Simulation summary

## monoclinic Ca2Co(BO3)2 in C2/m, #12
HSE06 results
sizes of the largest moments within atomic spheres (Co): 2.64 μB

## orthorhombic RbBaTaS4 in Pnma, #62, (001)-oriented surface, top layer Ba, then 2 S
r2SCAN+rVV10 results
surface energy: 0.36 J/m2

## tetragonal ZrTi2VGe2 in P4mm, #99
HSE06 results
density of states within about 0.2 eV of the Fermi level: 0.666 states/eV per atom

## monoclinic La3NiZn in C2/m, #12
r2SCAN results
remark: metallic, and in good metals electrons carry most of the heat
bulk over shear modulus: 4.08
longitudinal sound speed: 2.95 km/s
transverse sound speed: 1.27 km/s
mean sound speed: 1.43 km/s
Debye temperature: 144 K
minimum lattice thermal conductivity: 0.35 W/(m K)